C3Ti2Zr [Immm] | DFT (r2SCAN) | longest Ti–neighbour distance in the first coordination sphere: 2.245 Å